When Ca2AsAt (R-3m, No. 166) is calculated with r2SCAN+rVV10, the mean electron effective mass is 0.47 m_e.
When Ba3TaP3O (Pnma) is calculated with r2SCAN+rVV10, the electrons per atom (filled shells, Ba 5p) is 6.0, the band centre from the valence band top (filled shells, Ba 5p) is -12.70 eV, the electrons per atom (filled shells, Ta 5d) is 3.5, the band centre from the valence band top (filled shells, Ta 5d) is -2.65 eV, the electrons per atom (filled shells, P 3p) is 4.4 and the band centre from the valence band top (filled shells, P 3p) is -1.29 eV.